Computed values

Compound & Symmetry & System & Method & Logarithmic moment ω_log of the Eliashberg spectral function at the r2SCAN level, after any spin-orbit correction [meV] & Clean-limit London penetration depth (r2SCAN, with any spin-orbit correction) [nm] & Coherence length ξ of the defect-free superconductor from r2SCAN, with any correction for spin-orbit interaction [nm] & Spread of the SC gap Δ(k) over the FS (r2SCAN, incl. any SOC correction) [%] & λ_ep⟨(ħω)²⟩ in r²SCAN, including any correction for spin–orbit coupling [meV²] \\
\hline
hexagonal Mg6B2N & #187 & spin-orbit: if heavy & r²SCAN & 40.8 & 62 & 89 & 373 & 1462 \\
tetragonal VTiC2 & #141 & spin-orbit: if heavy & r²SCAN & 33.0 & 52 & 108 & 45 & 1091 \\